Calculations on Cs2PbF5 [Immm, no. 71] with r2SCAN yield a volume of the unit cell of 391.4 Å³, a number of atoms in the cell of 16 and a volume per atom of 24.46 Å³.